Computed values

Calculations on Sc3LuLi4Te8 (C2/m, #12) with HSE06 hybrid DFT yield a unit cell volume of 829.7 Å³, a number of formula units Z of 2 and a volume per atom of 25.93 Å³. With r2SCAN meta-GGA, we obtain for BiNa3O4 (I-42m, #121) a unit cell volume (Z = 2) of 269.4 Å³. Calculations on Mg2Hg3As2O8 (P-1, #2) with r²SCAN+rVV10 yield a unit cell volume (Z = 1) of 215.4 Å³. With HSE06 hybrid DFT, we obtain for aktashite (Hg3Cu6As4S12) a unit cell volume (hexagonal axes, 75 atoms) of 1558 Å³ and a volume per atom of 20.78 Å³.